We ran MACE-MPA-0 (machine-learned potential) on Cd2SSe (space group P-6m2, no. 187) and found that its unit-cell volume is 89.39 Å³ and its number of formula units Z is 1. When chalcopyrite copper indium sulfide (space group I-42d, no. 122) is calculated with DFT-PBEsol, the unit-cell volume is 332.5 Å³ and the number of formula units Z is 4. We ran r2SCAN+D3(BJ)-ATM on ScCuS2 (space group P3m1) and found that its unit-cell volume (4 atoms) is 71.47 Å³. When SrLaZnRuO6 (space group P2_1, no. 4) is calculated with DFT-r2SCAN, the unit-cell volume (Z = 2) is 247.8 Å³. We ran r2SCAN+rVV10 on Rb3La2SmS6 (space group C2/m, no. 12) and found that its unit-cell volume is 710.9 Å³ and its number of formula units Z is 2. When thorium tritelluride (ThTe3) (space group P2_1/m, no. 11) is calculated with rVV10, the unit-cell volume is 292.1 Å³ and the number of formula units Z is 2. When Sn2NbSiS6 (space group P-1, no. 2) is calculated with r2SCAN+rVV10, the unit-cell volume (80 atoms) is 1854 Å³ and the volume per atom is 23.17 Å³. When CsGeB3O7 (space group Pna2_1, no. 33) is calculated with DFT-r2SCAN, the unit-cell volume is 665.3 Å³, the number of formula units Z is 4 and the volume per atom is 13.86 Å³. When CsTl2ZnCl5 (space group I4/mcm, no. 140) is calculated with r2SCAN+rVV10, the unit-cell volume (36 atoms) is 1039 Å³ and the volume per atom is 28.87 Å³. We ran DFT-r2SCAN on LiMg14Zr (space group Amm2) and found that its unit-cell volume is 715.0 Å³ and its number of formula units Z is 2. When TiSnO4 (space group I4_1md, no. 109) is calculated with DFT-PBEsol, the unit-cell volume (24 atoms) is 270.7 Å³. We ran DFT-r2SCAN on Y2SiTe (space group R-3m) and found that its unit-cell volume (hexagonal axes) is 331.1 Å³ and its number of formula units Z is 3. When Y3Tl2Zn (space group P-3m1, no. 164) is calculated with PET-OMAD-S (machine-learned potential), the unit-cell volume (Z = 1) is 148.2 Å³. When zincblende cadmium telluride (space group F-43m, no. 216) is calculated with DFT-PBEsol, the unit-cell volume (8 atoms) is 274.9 Å³. We ran DFT-r2SCAN on Sc6PS3 (space group P2_1/m, no. 11) and found that its unit-cell volume is 386.0 Å³ and its number of atoms in the cell is 20. We ran DFT-PBEsol on TiAl4 (space group R-3m, no. 166) and found that its unit-cell volume (hexagonal axes) is 245.2 Å³ and its number of formula units Z is 3. When PtAg3 (space group Pm-3m, no. 221) is calculated with PET-OMAD-S (machine-learned potential), the unit-cell volume (4 atoms) is 64.26 Å³. We ran DFT-HSE06 on gallium vanadate (GaVO4) (space group Fd-3m, no. 227) and found that its unit-cell volume is 548.1 Å³ and its number of atoms in the cell is 48. We ran r2SCAN+rVV10 on Zr5Bi3S (space group P63/mcm) and found that its unit-cell volume is 393.8 Å³ and its number of formula units Z is 2. When Ti5IrPd4 (space group P4/mmm, no. 123) is calculated with DFT-r2SCAN, the unit-cell volume is 153.7 Å³, the number of formula units Z is 1 and the volume per atom is 15.37 Å³. When Sr2AgAu2 (space group P4/mbm, no. 127) is calculated with DFT-r2SCAN, the unit-cell volume is 271.4 Å³ and the number of atoms in the cell is 10. We ran DFT-r2SCAN on Be2Mg5ZnS8 (space group C2, no. 5) and found that its unit-cell volume is 637.5 Å³ and its number of formula units Z is 2. When VCrB2 (space group Amm2) is calculated with DFT-r2SCAN, the unit-cell volume (Z = 2) is 68.64 Å³. When Sc3VC4 (space group Immm, no. 71) is calculated with DFT-r2SCAN, the unit-cell volume is 186.6 Å³ and the number of formula units Z is 2.